r²SCAN gives intermetallic Sc6Ru5In (Immm, no. 71) a K0 of 137 GPa.